Simulation summary

Compound & Symmetry & Method & Result \\
\hline
CuSi$_2$ & Fm-3m & DFT-r2SCAN & volume of the conventional unit cell 176.4 Å³; number of formula units Z 4 \\
La$_8$Ir$_3$PtTe$_4$ & R-3m & r2SCAN+rVV10 & unit cell volume (hexagonal axes, 48 atoms) 1446 Å³ \\
Nb$_3$Ir$_3$Ge$_2$Si & P-62m & DFT-PBEsol & cell volume (Z = 1) 135.8 Å³; volume per atom 15.09 Å³ \\
TaNbO$_4$ & Cmmm & DFT-PBE & volume of the conventional unit cell 145.9 Å³; number of formula units Z 2 \\
Ag2HgSiSeTe3 & P1 & DFT-PBEsol & conventional cell volume (Z = 2) 463.6 Å³ \\
TaVO$_5$ & Pmm2 & DFT-PBEsol & unit-cell volume 180.7 Å³; number of formula units Z 2 \\
Bi$_2$W$_2$O$_9$ & Pbcn & DFT-HSE06 & cell volume (52 atoms) 716.0 Å³; volume per atom 13.77 Å³ \\
ZrCu$_4$In & F-43m & DFT-r2SCAN & unit cell volume 349.2 Å³; number of formula units Z 4; volume per atom 14.55 Å³ \\